r²SCAN gives Si$_3$GeC$_6$ (space group Cm) a distance from silicon to the closest atom in its first coordination shell of 1.875 Å and a longest center-to-vertex distance in the Si coordination polyhedron of 1.947 Å.
r2SCAN+U gives Li$_4$FeNbTe$_2$O$_{12}$ (space group P1) a T$_N$ of 27 K, a T$_{MF}$ of 50 K, a Curie-Weiss temperature θ$_{CW}$ of -43 K, a magnon bandwidth of 5.5 meV, a highest magnon speed of 3.3 km/s and a velocity of the slowest spin waves of 0.78 km/s.
r²SCAN gives Y$_4$Co$_4$Al (space group C2/m) a number of 4d electrons per yttrium atom in filled states of 2.1, an yttrium 4d band centre (filled states only, Fermi level at zero) of -1.95 eV, a number of 3d electrons per cobalt atom in filled states of 7.9, a cobalt 3d band centre (filled states only, Fermi level at zero) of -2.08 eV, a number of 3p electrons per aluminum atom in filled states of 2.5 and an aluminum 3p band centre (filled states only, Fermi level at zero) of -2.50 eV.
r²SCAN gives Mn$_4$Pd$_5$Au (space group C2/m) an atomic volume of 15 Å^3/atom.
r2SCAN+U+rVV10 gives FeAl$_2$I$_8$ (space group C2/m) an electron effective mass along an axis tilted 17 degrees from [10−1] of 22 m_0.
r²SCAN predicts that Na$_2$OsO$_5$ (space group Cc) has a modulus of rigidity (G) of 14 GPa and a Young's modulus of 36 GPa.
r²SCAN gives NiPd2Pt9 (space group P4/mmm) a free-carrier plasma frequency of 5.98 eV, a square root of the mean-square Fermi velocity of 3.92 ×10⁵ m/s, a smallest intraband plasma frequency of 5.49 eV and a max. plasma freq. of 6.21 eV.
r²SCAN predicts that the (100) surface of AgCuIn2S4 (space group I-42m) (14.1 Å film) has a conduction band minimum below the vacuum level of 5.5 eV.
r2SCAN with HSE06 band edges gives Y on Mo's site in Y2MoO3(SeO3)3 (space group P-1) (remark: further charges may be stable) a (2+/-) charge transition level above the VBM of 1.61 eV, a (2+/-) charge transition level below the CBM of 2.57 eV, a (-/3-) charge transition level above the VBM of 2.85 eV and a (-/3-) charge transition level below the CBM of 1.33 eV.
optPBE-vdW predicts that Ti$_2$FeIr (space group Fm-3m) has an atomic volume of 14 Å^3/atom.
r²SCAN predicts that Ba$_7$Pd(BO$_3$)$_6$ (space group R-3) (evaluated at temperature T = 600 K) has a lattice contribution to the thermal conductivity along a within one grain of size 100 nm of 0.81 W/m-K, a lattice thermal conductivity along the b axis within a single 100 nm grain of 0.81 W/m-K and a lattice thermal conductivity κ$_L$ of an individual 100 nm crystallite along the c axis of 0.91 W/m-K.
r2SCAN+rVV10 shifted to the HSE06 gap predicts that SbAs$_3$Te$_6$ (space group P2$_1$/m) has a n$_b$(589 nm) of 4.74, an index of refraction at 589 nm for light polarized 34° from the c-axis of 5.21 and an index of refraction at 51° to the a-axis for a wavelength of 589 nm of 6.21.
r²SCAN gives Ca$_2$Au$_6$Sn$_3$ (space group P-62m) a density of states at the Fermi level of 0.36 per eV per atom.
r²SCAN predicts that Pt3Ag2Au (space group P-3m1) has an ε$_2$ at 3 eV excluding the intraband (Drude) term of 10 and an ε$_2$ at 5 eV excluding the intraband (Drude) term of 5.2.
HSE gives YAgNiF$_6$ (space group P-31c) a computed E$_g$^dir of 4.86 eV.
r²SCAN gives Sc6MgSn (space group P4/mmm) a hyperbolic window width of 0.00 eV and an interband ε$_2$ averaged over 800–2500 nm of 36.
r²SCAN gives GaCrTi$_3$Se$_8$ (space group R3m) an incompressibility of 56 GPa.
r²SCAN predicts that the (102) surface of Hf$_5$Zr$_5$Ga$_6$ (space group Amm2) has a surface energy γ of 2.0 J/m2.
r2SCAN+rVV10 predicts that the (0001) surface of Na$_2$Ba$_3$O$_4$ (space group R-3m) (remark: about 0.6 eV more on a face of like energy) has a VBM depth below vacuum (semi-local functional) of 2.70 eV and a surface electron affinity (semilocal DFT) of -0.12 eV.
r2SCAN+rVV10 predicts that Hg$_2$InCl (space group Cmcm) has a magnitude of C$_Q$(Cl) of 1.36 MHz and a max. NQR freq. (Cl) of 0.776 MHz.
r²SCAN gives HfNb (space group P4/nmm) a zz component of the Hf electric-field-gradient tensor in its principal axis system of -1.03 ×10²¹ V/m², a η$_Q$(Hf) of 0.00, a magnitude of C$_Q$(Hf) of 84.3 MHz, a max. NQR freq. (Hf) of 18.1 MHz, a zz component of the Nb electric-field-gradient tensor in its principal axis system of 4.10 ×10²¹ V/m² and a η$_Q$(Nb) of 0.00.
r²SCAN predicts that Hf$_3$Zr$_2$Al (space group Cmmm) has a Hf 5d projected DOS at the Fermi level (states/eV per Hf atom) of 0.94, a Zr 4d projected DOS at the Fermi level (states/eV per Zr atom) of 1.04 and an Al 3p projected DOS at the Fermi level (states/eV per Al atom) of 0.23.
r2SCAN+rVV10 predicts that BaSrMnS$_3$ (space group Pnma) (evaluated at temperature T = 300 K) has a third-order anharmonic force in classically sampled thermal configurations as a percent of the harmonic force of 19, a percentage contribution of four-phonon processes to the scattering of heat-carrying phonons of 7 and a percentage contribution of tunneling to thermal conductivity of 9.
HISS predicts that the (010) surface of Co$_3$PdNi$_6$ (space group P2$_1$/m) (5.2-Å-thick slab) has a computed E$_g$ of 0.0 eV.
HSE06+D3(BJ) predicts that YAt$_3$ (space group Cmcm) has a lowest zone-center optical phonon frequency (negative if imaginary) of 33.84 cm⁻¹.
r²SCAN predicts that KLiGe2O5 (space group P21/c) has a hole self-trapping energy of 1.13 eV and a STH level depth of 2.47 eV.
r2SCAN+U predicts that RbFe(SeO$_4$)$_2$ (space group P321) has an energy above hull (E$_{hull}$) of 48 meV/atom and a crystal density of 3.68 g/cm³.
r²SCAN gives Zr$_5$Pd$_4$Zn (space group P4/mmm) a CIE 1976 lightness of 80, an a* (CIELAB colour) of 1, a CIELAB b* of 18 and a CIELAB chroma C* of 18.
r2SCAN+rVV10 predicts that La$_4$AsPSe$_2$ (space group P2/m) has an ε$_2$ at 0.5 eV excluding the intraband (Drude) term of 5.9, an ε$_2$ at 0.75 eV excluding the intraband (Drude) term of 2.5, an ε$_2$ at 1 eV excluding the intraband (Drude) term of 1.0, an ε$_2$ at 1.25 eV excluding the intraband (Drude) term of 0.51, an ε$_2$ at 1.5 eV excluding the intraband (Drude) term of 0.36 and an ε$_2$ at 2 eV excluding the intraband (Drude) term of 0.89.
r²SCAN gives Cd5(BO3)3Cl (space group Cm) (remark: signs depend on the cell's orientation) an ionic Pockels tensor component r$_{13}$^ion of 2.16 pm/V, an ionic Pockels tensor component r$_{11}$^ion of 1.78 pm/V, an ionic Pockels tensor component r$_{62}$^ion of 2.71 pm/V, an ionic Pockels tensor component r$_{33}$^ion of 0.90 pm/V, an ionic Pockels tensor component r$_{31}$^ion of 0.49 pm/V and an ionic Pockels tensor component r$_{23}$^ion of 1.29 pm/V.
r2SCAN+D3(BJ) gives SiTe$_2$F$_5$ (space group C2/m) an enthalpy of formation of -2.4 eV per atom.
r2SCAN+rVV10 predicts that InZr$_2$S$_4$ (space group P2/m) has an enthalpy of formation of -1.5 eV per atom.